Simulation summary

crystal, symmetry, theory, remark, result
Si1 Sn1, No. 187, DFT (PBE), -, volume of the unit cell 111.6 Å³; number of formula units Z 2
L12 TiPd₃, -, BLYP, -, volume of the unit cell (Z = 1) 63.64 Å³
Au2 S4 Sc2 Sn1, No. 164, r²SCAN+rVV10, -, volume of the unit cell 188.5 Å³; number of formula units Z 1; volume per atom 20.95 Å³
Hf3 O8 Zr1, No. 71, MACE-MPA-0 (machine-learned potential), -, volume of the unit cell 309.2 Å³; number of formula units Z 2
Na2PdO2, R-3m, r2SCAN meta-GGA, -, "volume of the unit cell (hexagonal axes, 15 atoms) 243.0 Å³"
Pt1 Si1 Ti1, No. 189, PET-OMAD-S (machine-learned potential), -, volume of the unit cell 131.6 Å³; number of formula units Z 3; volume per atom 14.62 Å³
Se1 Te1 Zn2, No. 156, r2SCAN meta-GGA, -, volume of the unit cell 205.1 Å³; number of formula units Z 2
F1 Hf1 S2 Tl1, No. 11, DFT (PBEsol), -, volume of the unit cell 230.3 Å³; number of formula units Z 2
Ni1 Ti2, No. 227, r2SCAN meta-GGA, -, volume of the unit cell (Z = 32) 1425 Å³; volume per atom 14.84 Å³
Hg2 K1 Te4 Tl1, No. 121, r²SCAN+rVV10, -, volume of the unit cell 566.2 Å³; number of atoms in the cell 16
Co5 Mo2 Pt1, No. 38, DFT (PBEsol), -, volume of the unit cell (Z = 2) 189.5 Å³
O1 Pb1 Te1 Zn1, No. 186, DFT (PBEsol), -, volume of the unit cell 181.1 Å³; number of formula units Z 2
Ac1 Ag1 S1 Se1, No. 166, r²SCAN+rVV10, -, "volume of the unit cell (hexagonal axes, 24 atoms) 648.0 Å³"
As1 In3 S3, No. 8, DFT (PBEsol), -, volume of the unit cell (Z = 2) 385.1 Å³
As1 B6 P5, No. 8, optB88-vdW, -, volume of the unit cell 299.5 Å³; number of formula units Z 2
rock-salt titanium(III) nitride, No. 225, DFT (PBEsol), -, volume of the unit cell 74.31 Å³; number of atoms in the cell 8; volume per atom 9.289 Å³
MgHg3Te4, P-43m, r²SCAN+rVV10, -, volume of the unit cell 276.3 Å³; number of formula units Z 1
Hf1 Mn1 Mo2, No. 129, r2SCAN meta-GGA, -, volume of the unit cell (8 atoms) 132.6 Å³
Fe2 Ge1 N4 Zn1, No. 82, r2SCAN meta-GGA, -, volume of the unit cell (Z = 2) 180.5 Å³
Ag6 As1 O8 Sb1, No. 195, SevenNet-0 (machine-learned potential), -, volume of the unit cell (Z = 1) 249.2 Å³
F6 K1 Ni1 Rb2, No. 139, r²SCAN+U, -, volume of the unit cell 331.8 Å³; number of formula units Z 2
LaTeSe2O, P4/nmm, LDA+U, -, volume of the unit cell (10 atoms) 226.4 Å³
Hf3NbCN3, Pmm2, DFT (PBEsol), -, volume of the unit cell 91.01 Å³; number of atoms in the cell 8
Al1 O2 V1, No. 166, r²SCAN+D3(BJ), "doubtful: the cells may be in different spin or electronic states, so their differences needn't come from the stated change", volume of the unit cell (hexagonal axes) 123.7 Å³; number of formula units Z 3